Calculated properties

Compound; Symmetry; System; Theory; Result
GaS2; P-1, No. 2; at 600 K; r²SCAN+rVV10; "median group velocity v_g of the heat carriers in the direction of maximum thermal conductivity 2.1 km/s; median lifetime of phonons carrying heat along the best-conducting direction 4.4 ps"
IrPtNi2Al4; I4mm; +3% uniaxial strain along [110], other dimensions held; GGA-PBEsol; "electronic density of states near the Fermi level (within about 0.2 eV) 0.469 states/eV per atom; total energy per atom referenced to zero strain 7.719 meV/atom; σ (uniaxial, tension positive) 6.071 GPa"
Br6GaSc; Fm-3m, No. 225; -; PBEsol+SOC; direction-averaged hole mass m_h (harmonic mean) 1.021 m₀
CaO8Rb2Se2; R-3m, No. 166; -1.5% biaxial strain in the (0001) plane; HSE; calculated band gap E_g 6.05 eV